According to PBEsol+DMFT, Ta2MoOs (Fm-3m, No. 225) has a linear specific heat coefficient γ of 3.296 mJ/(mol K²).
According to PBEsol+DMFT, MgZr3Co4 (C2/m, No. 12) has a linear specific heat coefficient γ of 38.560 mJ/(mol K²).
According to PBEsol+DMFT, NbPtS2Se2 (Pm, No. 6) has a linear specific heat coefficient γ of 7.410 mJ/(mol K²).
At the PBEsol+DMFT level, VHfTaS6 (R-3, No. 148) (R-3 order with 100% unlike pairs) shows a linear specific heat coefficient γ of 87.885 mJ/(mol K²).
At the PBEsol+DMFT level, Y2FeAl5Ga (I4mm, No. 107) shows a linear specific heat coefficient γ of 24.480 mJ/(mol K²).
According to PBEsol+DMFT, RuPdSi (F-43m, No. 216) has a linear specific heat coefficient γ of 6.219 mJ/(mol K²).
At the PBEsol+DMFT level, Co4Ag (R-3m, No. 166) shows a linear specific heat coefficient γ of 71.20 mJ/(mol K²).
At the PBEsol+DMFT level, a (10-11) film of Ni2AuIn4 (about 7 Å thick (on the ordered crystal's own axes)) shows a linear specific heat coefficient γ of 10.290 mJ/(mol K²).
At the PBEsol+DMFT level, a slab cut parallel to the (001) plane of CrAl12 (about 8 Å thick, with Ga for the outermost Al) shows a linear specific heat coefficient γ of 20.10 mJ/(mol K²).
At the PBEsol+DMFT level, HfTiSi (Fmmm, No. 69) shows a linear specific heat coefficient γ of 4.053 mJ/(mol K²).
At the PBEsol+DMFT level, ZrTiWSi6 (P2) shows a linear specific heat coefficient γ of 5.571 mJ/(mol K²).
According to PBEsol+DMFT, NbW3CN3 (Amm2, No. 38) has a linear specific heat coefficient γ of 6.552 mJ/(mol K²).
At the PBEsol+DMFT level, a V4Pd(010) slab (Fmmm, No. 69) (4.2 Å film) shows a linear specific heat coefficient γ of 24.975 mJ/(mol K²).
According to PBEsol+DMFT, Ta2CrFe (Fm-3m, No. 225) (+2% biaxial strain in the (001) plane) has a linear specific heat coefficient γ of 6.128 mJ/(mol K²).
According to PBEsol+DMFT, a slab cut parallel to the (010) plane of IrNiO4 (about 12 Å thick ({110} on the underlying tetragonal axes), with N for the outermost O) has a linear specific heat coefficient γ of 28.710 mJ/(mol K²).
At the PBEsol+DMFT level, the (010) surface plane of orthorhombic gersdorffite (nickel arsenic sulfide) (NiAsS) (5.6 Å film) shows a linear specific heat coefficient γ of 8.016 mJ/(mol K²).
According to PBEsol+DMFT, a Ti2Ga5(100) slab (P4/mbm, No. 127) (4.5 Å film) has a linear specific heat coefficient γ of 33.299 mJ/(mol K²).
According to PBEsol+DMFT, Ti2Au2C (R-3m, No. 166) has a linear specific heat coefficient γ of 4.215 mJ/(mol K²).
At the PBEsol+DMFT level, RhNiP (P4/nmm, No. 129) shows a linear specific heat coefficient γ of 0.993 mJ/(mol K²).
At the PBEsol+DMFT level, CoIn8 (P-62m) shows a linear specific heat coefficient γ of 10.035 mJ/(mol K²).
At the PBEsol+DMFT level, a Rh2CoAl(11-20) slab (P3m1, No. 156) (5.4 Å film) shows a linear specific heat coefficient γ of 49.56 mJ/(mol K²).
At the PBEsol+DMFT level, Ni3Si2 (R-3m, No. 166) shows a linear specific heat coefficient γ of 8.065 mJ/(mol K²).
According to PBEsol+DMFT, alpha-titanium (Ti) (P6_3/mmc, No. 194) has a linear specific heat coefficient γ of 2.554 mJ/(mol K²). Experiment gives it a Sommerfeld coefficient of 3.32 mJ/(mol K²) (normal state, critically selected value, low-temperature calorimetry).
According to PBEsol+DMFT, CaNiGa6 (P4/mmm, No. 123) (on the lattice of CaAuGa6) has a linear specific heat coefficient γ of 7.912 mJ/(mol K²).
According to PBEsol+DMFT, VMn2Ga (Fm-3m, No. 225) has a linear specific heat coefficient γ of 45.64 mJ/(mol K²).
According to PBEsol+DMFT, TaPd8 (I4/mmm, No. 139) has a linear specific heat coefficient γ of 7.686 mJ/(mol K²).
According to PBEsol+DMFT, ZrFe2OsB2 (Cmmm) has a linear specific heat coefficient γ of 25.740 mJ/(mol K²).
According to PBEsol+DMFT, a NbCu2(10-10) slab (P6_3/mmc, No. 194) (4.2 Å film) has a linear specific heat coefficient γ of 5.400 mJ/(mol K²).
According to PBEsol+DMFT, DyRu2BP (Cmcm, No. 63) (-1.5% biaxial strain in the (001) plane) has a linear specific heat coefficient γ of 5.200 mJ/(mol K²).
According to PBEsol+DMFT, a Co3Ni(100) slab (I4/mmm, No. 139) (5.2 Å film) has a linear specific heat coefficient γ of 150.12 mJ/(mol K²).
At the PBEsol+DMFT level, NiSbO4 (I41md) shows a linear specific heat coefficient γ of 25.884 mJ/(mol K²).
At the PBEsol+DMFT level, a Co8Ga(001) slab (I4/mmm, No. 139) (5.2 Å film) shows a linear specific heat coefficient γ of 270.18 mJ/(mol K²).